{"compound": "tetragonal Heusler Rh₂FeSn", "method": "r²SCAN", "shear modulus G [GPa]": 84, "Young's modulus (Y) [GPa]": 222}
{"compound": "Fe₂Ni₃Cu", "space_group": "P4/mmm", "system": "(110) in-plane biaxial strain of +0.75%", "method": "PBEsol", "average volume per atom [Å^3/atom]": 10.8}
{"compound": "Pd8TeSe", "space_group": "C2", "method": "HSE06", "remark": "doubtful: it includes the strain energy of another functional's geometry", "enthalpy of formation [eV atom⁻¹]": -0.29}
{"compound": "EuSrSb2As2", "space_group": "Pm", "method": "HSE06", "remark": "doubtful: it includes the strain energy of another functional's geometry", "enthalpy of formation [eV atom⁻¹]": -0.79}
{"compound": "Ba₂CuSi₂O₇", "space_group": "P4̄2₁m", "system": "under 6 GPa pressure", "method": "PBEsol", "magnetic moment [μB per atom]": 0.08}
{"compound": "NpBr4", "space_group": "C2/m", "method": "HSE06", "calculated VBM–CBM gap [eV]": 2.08}
{"compound": "Nb₃SeBr₄Cl₃", "space_group": "P3m1", "method": "r²SCAN+rVV10", "E_above_hull [meV/atom]": 0.0, "crystal binding energy relative to isolated atoms [eV atom⁻¹]": 4.35, "mass per unit volume [g/cm^3]": 4.81}
{"compound": "K2Mg(SeO3)2", "space_group": "R-3m", "method": "r²SCAN", "maximum phonon wavenumber [cm-1]": 835, "ωLO,max at Γ [cm-1]": 835, "average phonon frequency [cm-1]": 324, "Debye temperature from the mean lattice vibrational frequency [K]": 621, "width of the largest phonon bandgap [cm-1]": 186, "zero-point energy correction [meV/atom]": 60.2}